Computed values

Task: estimate the r2SCAN+rVV10 result for Pd2SbTe2 [P63/mmc].
Answer: dip position in the reflection spectrum 650 nm and R at the reflectance dip 62 %

Q: What does r²SCAN give for Au3GaAl2 [P21/m]?
A: The dip position in the reflection spectrum is 620 nm and the R at the reflectance dip is 62 %.